Ti$_{3}$NbC$_{4}$ (Pm-3m, cubic)
functional: DFT (r2SCAN)
net moment: 0.00 μB per atom

Ag$_{5}$AuCl$_{12}$ (P-1, triclinic)
functional: r2SCAN+rVV10
net moment: 0.00 μB per atom